| crystal | symmetry | case | functional | remark | result |
|---|---|---|---|---|---|
| CaCu2O4 | I41/a, tetragonal | interstitial H, equilibrated with the crystal's decomposition phases | r²SCAN with HSE06 band edges | - | formation energy with Fermi level at valence band top (charge +1) -0.72 eV; formation energy with Fermi level at valence band top (charge 0) 1.33 eV |
| CdZnTe2 | P3m1, trigonal | substitutional Li on the Zn site, Δμ at the growth limit of lowest defect ΔH_f | r²SCAN+rVV10 with HSE06 band edges | - | formation energy with Fermi level at valence band top (charge 0) 0.59 eV; formation energy with Fermi level at valence band top (charge -1) 0.67 eV |
| Ag2ZnIn2S5 | Cm, monoclinic | substitutional vanadium on the Zn site, Δμ at the growth limit of lowest defect ΔH_f | r²SCAN with HSE06 band edges | further charges may be stable | formation energy with Fermi level at valence band top (charge +2) 0.69 eV; formation energy with Fermi level at valence band top (charge +1) 0.09 eV; formation energy with Fermi level at valence band top (charge 0) 1.20 eV |
| Ru3Al2Si3 | P-1, triclinic | substitutional Dy on the Ru site, 2i site, fractional coordinates 0.04, 0.29, 0.42, growth regime where this defect forms most readily | r²SCAN with HSE06 band edges | - | formation energy with Fermi level at valence band top (charge +1) 4.06 eV; formation energy with Fermi level at valence band top (charge 0) 4.29 eV; formation energy with Fermi level at valence band top (charge -1) 4.59 eV; formation energy with Fermi level at valence band top (charge -2) 5.24 eV; formation energy with Fermi level at valence band top (charge -3) 5.86 eV |
| Sr3BiN | Pm-3m, cubic | Bi-on-N antisite defect, Δμ at the growth limit of lowest defect ΔH_f | r²SCAN+rVV10 with HSE06 band edges | - | formation energy with Fermi level at valence band top (charge +2) 3.88 eV; formation energy with Fermi level at valence band top (charge +1) 3.87 eV; formation energy with Fermi level at valence band top (charge 0) 4.03 eV |
| monoclinic lanthanum dititanate | - | O vacancy, 2a site, fractional coordinates 0.4, 0.76, 0.06, growth limit where the defect forms most readily | r²SCAN with HSE06 band edges | further charges may be stable | formation energy with Fermi level at valence band top (charge +2) -5.96 eV; formation energy with Fermi level at valence band top (charge +1) -2.14 eV; formation energy with Fermi level at valence band top (charge 0) 1.89 eV |
| CuAlSnSe4 | I-4, tetragonal | substitutional Pr on the Cu site, Δμ at the growth limit of lowest defect ΔH_f | r²SCAN+rVV10 with HSE06 band edges | further charges may be stable | formation energy with Fermi level at valence band top (charge +2) 1.29 eV; formation energy with Fermi level at valence band top (charge +1) 2.22 eV; formation energy with Fermi level at valence band top (charge 0) 3.02 eV |
| cadmium sulfide | P63mc, hexagonal | substitutional Ag on the Cd site, 2b site at fractional coordinates 1/3, 2/3, 0.83, optimal growth conditions for forming this defect | r²SCAN+rVV10 with HSE06 band edges | further charges may be stable | formation energy with Fermi level at valence band top (charge 0) 0.82 eV; formation energy with Fermi level at valence band top (charge -1) 1.78 eV |
| shandite-type Co3InSnS2 | - | substitutional O on the S site, Δμ at the growth limit of lowest defect ΔH_f | r²SCAN with HSE06 band edges | - | formation energy with Fermi level at valence band top (charge +1) 0.84 eV; formation energy with Fermi level at valence band top (charge 0) 1.14 eV |
| Na3BP2 | P21/c, monoclinic | Na vacancy, 4e site at (0.22, 0.03, 0.39), most favorable growth conditions for the defect | r²SCAN with HSE06 band edges | further charges may be stable | formation energy with Fermi level at valence band top (charge 0) 1.77 eV; formation energy with Fermi level at valence band top (charge -1) 2.26 eV |
| Ba3CdTa2O9 | P-3m1 | Cd on Ba's site, site 1a at 0 0 0, in the growth that favours it most | r²SCAN with HSE06 band edges | - | formation energy with Fermi level at valence band top (charge +2) -0.77 eV; formation energy with Fermi level at valence band top (charge 0) 0.99 eV; formation energy with Fermi level at valence band top (charge -1) 4.93 eV; formation energy with Fermi level at valence band top (charge -2) 8.91 eV |
| calcium orthostannate | Imma, orthorhombic | Sn-on-Ca antisite defect, 4a site, fractional coordinates 0, 0, 0, growth limit where the defect forms most readily | r²SCAN with HSE06 band edges | further charges may be stable | formation energy with Fermi level at valence band top (charge +2) -5.34 eV |